Calculated properties

- Co4RuAl (C2/m): r2SCAN net moment 0.59 μB per atom
- Hf$_2$InC MAX phase: r2SCAN reflectance (450 nm) 49 %, reflectance (550 nm) 48 %, reflectance (633 nm) 50 %, reflectance (650 nm) 50 %
- BaCu$_5$In (I-4m2): r2SCAN permittivity at 633 nm (ε1) -11, permittivity at 633 nm (ε2) 12
- Ge, F$_{i}$-S$_{Ge}$: HSE06 binding energy (positive if they attract) (Fermi level at the valence band's top) 0.94 eV, binding energy (positive if they attract) (Fermi level at mid-gap) 1.10 eV, binding energy (positive if they attract) (Fermi level at the conduction band's bottom) 0.45 eV, binding energy (positive if they attract) (between neutral defects) 1.18 eV
- Tl3WBr2Cl6 (P-1): r²SCAN+U+rVV10 shifted to the HSE06 gap theoretical onset above band gap 0.22 eV, onset of direct absorption at 10 per μm 2.10 eV, direct absorption at 589 nm 10 per μm, efficiency of an ideal solar cell 0.5 μm thick by direct absorption 24.9 %
- CsKReBr$_6$ (F-43m): HISS (remark: not the ground state) net moment 0.33 μB per atom
- InVI$_2$F (P4/mmm): r²SCAN+U+rVV10 nearest neighbours (V–F) 2.03 Å, nearest neighbours (V–I) 2.89 Å, nearest neighbours (In–I) 3.54 Å
- CaPd$_2$Al$_3$ (P6/mmm): r2SCAN volume 17.9 Å³ per atom
- Ba$_7$Br$_2$Cl$_{12}$ (P-6): r²SCAN+rVV10 nearest neighbours (Ba–Cl) 3.02 Å, nearest neighbours (Ba–Br) 3.73 Å
- CsAgO (I4/mmm), N on O's site: r²SCAN+rVV10 with HSE06 band edges transition level above valence band (0/-1) 2.30 eV, transition level below conduction band (0/-1) 0.45 eV
- dhcp Pd (P63/mmc): r2SCAN states at the Fermi level 1.31 per eV per atom
- CaPt$_3$O$_6$ (Cmmm), n-type carriers: HSE06 + spin-orbit coupling Seebeck coefficient at 900 K (doping 1e+18 per cm³) 104 μV/K, Seebeck coefficient at 900 K (doping 1e+19 per cm³) -529 μV/K, Seebeck coefficient at 900 K (doping 1e+20 per cm³) -384 μV/K, Seebeck coefficient at 900 K (doping 1e+21 per cm³) -196 μV/K
- Sc2RuNi (P4/mmm): HSE06 lowest optical phonon at the zone centre (negative if imaginary) 145.3 cm⁻¹
- CsNa2PS4 (I-42m): r²SCAN+rVV10 hole mass (in the ab plane) 2.8 m_e, hole mass (along c) 3.0 m_e
- YPd$_5$Al$_4$ (P4/mmm): PBEsol volume 15.2 Å³ per atom
- RbTl$_2$SmBr$_6$ (R3): HSE06 (remark: 4f levels left out) theoretical least direct gap 4.88 eV